At the r2SCAN level, orthorhombic Y-Mg-Pd compound YMg5Pd (space group Cmcm, orthorhombic) shows a permittivity at 633 nm (ε1) of -16 and a permittivity at 633 nm (ε2) of 16. At the r2SCAN level, HfTi3Mn4 (space group P4/mmm) shows a permittivity at 633 nm (ε1) of 2.1 and a permittivity at 633 nm (ε2) of 10. At the r2SCAN level, tetragonal Sr-Ag-Ga compound SrAgGa3 (space group I-4m2, tetragonal) shows a permittivity at 633 nm (ε1) of 8.0 and a permittivity at 633 nm (ε2) of 22. At the r2SCAN level, orthorhombic La-Ag-Zn compound La2Ag3Zn2 (space group Cmcm, orthorhombic) shows a permittivity at 633 nm (ε1) of -8.0 and a permittivity at 633 nm (ε2) of 14. At the r2SCAN level, tetragonal YbRh2Si2 (ytterbium rhodium silicide) (space group I4/mmm, tetragonal) shows a permittivity at 633 nm (ε1) of -1.7 and a permittivity at 633 nm (ε2) of 17. According to r2SCAN, orthorhombic Sc-Mg-Al compound ScMg2Al (space group Cmcm, orthorhombic) has a permittivity at 633 nm (ε1) of -8.7 and a permittivity at 633 nm (ε2) of 23. At the r2SCAN level, tetragonal V-Cr-Al compound VCr3Al2 (space group P4mm, tetragonal) shows a permittivity at 633 nm (ε1) of 12 and a permittivity at 633 nm (ε2) of 22. At the r2SCAN level, monoclinic Ca2Ru2Ga2C (calcium ruthenium gallium carbide) (space group C2/m, monoclinic) shows a permittivity at 633 nm (ε1) of 1.5 and a permittivity at 633 nm (ε2) of 15.